Computed values

| compound | space group | functional | remark | net magnetic moment per formula unit [μB] |
|---|---|---|---|---|
| Fe$_2$KF$_5$ | #15 | PBE+U | - | 0.00 |
| La3Y5Al8O24 | Pm | DFT-r2SCAN | - | 0.00 |
| Ti3TaO7 | C2221 | DFT-HSE06 | another spin order may be lower | 1.50 |
| RhBaAsF | #129 | DFT-r2SCAN | the magnetic order is undecided | 0.39 |
| WO2(SeO3) | P21/c | r2SCAN+D4 | - | 0.00 |
| CaAl2S4 | P2/c | DFT-r2SCAN | - | 0.00 |
| Pd$_7$Pt$_3$Fe$_2$ | #12 | mTASK | another spin order may be lower | 10.11 |
| Ba24Ge7SiO40 | I-4m2 | r2SCANh | - | 0.00 |
| NiPd$_2$Co | #65 | DFT-PBE | another spin order may be lower | 3.35 |
| AlHTe | #98 | DFT-r2SCAN | - | 0.00 |
| Ni$_8$Co | #139 | r2SCAN+rVV10 | - | 7.86 |
| CoMn$_2$S$_2$O$_4$ | #8 | HISS | doubtful: the k-mesh, or the interpolation on it, may be too coarse; another spin order may be lower | 6.33 |